First-principles data

When PbGeCO [P3m1] is calculated with optB88-vdW, the conventional cell volume is 68.16 Å³ and the number of formula units Z is 1.